Formula; Space group; System; Functional; Lattice parameter along the a axis [Å]; Lattice parameter c [Å]; avg. dopant–NN distance (6 neighbors) [Å]; Change in average atomic volume [%]
Ta4Nb3N7; P-6m2, hexagonal; carbon incorporated on the nitrogen sublattice (site 4 of 4), 3.57% C; r²SCAN; 2.948; 20.15; 2.223; 0.196